ThTi₆S₁₄ (R3̄, #148) by HSE06+D3 → volume of the unit cell (hexagonal axes) 1341 Å³, number of formula units Z 3
B2 W₀.₅Mo₀.₅ by DFT (r2SCAN) → volume of the unit cell (2 atoms) 31.64 Å³
Ba₂Ag₉Al₈ (R3̄m, #166) by DFT (r2SCAN) → conventional cell volume (hexagonal axes, Z = 3) 1119 Å³
Ca₄MgTe₅ (Immm, #71) by DFT (LDA) → volume of the conventional unit cell 589.1 Å³, number of atoms in the cell 20
YScInN₃ (I4mm, #107) by DFT (r2SCAN) → volume of the unit cell (Z = 2) 156.3 Å³
Ti4ZnSnC2 (P-6m2) by DFT (r2SCAN) → conventional cell volume 114.3 Å³, number of formula units Z 1
WMo₃Te₈ (P6₃/mmc, #194) by r2SCAN+rVV10 → unit-cell volume 616.6 Å³, number of formula units Z 2, volume per atom 25.69 Å³
InGa₂AsSb₂ (P3m1, #156) by DFT (LDA) → unit cell volume (Z = 1) 167.0 Å³
Rb₂BaHgF₆ (P2₁, #4) by DFT (r2SCAN) → cell volume (Z = 2) 409.2 Å³
MgMnAs₂ (R3m, #160) by DFT-PBE → cell volume (hexagonal axes) 291.0 Å³, number of formula units Z 3, volume per atom 24.25 Å³
Co₂Pd₂Ag₅Sn₃ (P3m1, #156) by MACE-MPA-0 (machine-learned potential) → volume of the conventional unit cell (Z = 1) 208.6 Å³, volume per atom 17.38 Å³
Nb3Ag2 (Fmmm) by PET-OMat-S (machine-learned potential) → unit cell volume (Z = 4) 362.3 Å³, volume per atom 18.12 Å³
Pb₂SiGe₃ (P3m1, #156) by DFT (r2SCAN) → unit cell volume 168.8 Å³, number of formula units Z 1, volume per atom 28.14 Å³
PbCdS2 (R3m) by SevenNet-l3i5 (machine-learned potential) → volume of the conventional unit cell (hexagonal axes, 12 atoms) 370.3 Å³
Zr₅Ru₄Co (P4/mmm, #123) by DFT-PBEsol → volume of the conventional unit cell (10 atoms) 166.0 Å³
MgPd₅As (P4/mmm, #123) by AM05 → unit cell volume (Z = 1) 108.5 Å³, volume per atom 15.50 Å³
Rb₂AuCl (Cmcm, #63) by TM → cell volume 567.6 Å³, number of atoms in the cell 16
Ca₂OF₂ (Cmmm, #65) by SevenNet-l3i5 (machine-learned potential) → unit cell volume (10 atoms) 147.7 Å³
Pt₅Ge (P1̄, #2) by DFT (r2SCAN) → volume of the conventional unit cell (Z = 1) 92.46 Å³
Pm2Bi4O9 (C2/m) by DFT (r2SCAN) → unit cell volume 503.1 Å³, number of formula units Z 2
C₈H₂₆Al₂N₄ (P1̄, #2) by rVV10 (remark: doubtful: the cell isn't fully relaxed) → cell volume (Z = 1) 328.3 Å³, volume per atom 8.207 Å³
Co₃Cu₅ (P2/m, #10) by DFT-PBE → volume of the unit cell 92.43 Å³, number of atoms in the cell 8
In2Sn17 (C2) by r2SCAN+rVV10 → volume of the unit cell (38 atoms) 1370 Å³
Mn6SiSnC2 (P4/mmm) by DFT-PBEsol → cell volume 108.4 Å³, number of formula units Z 1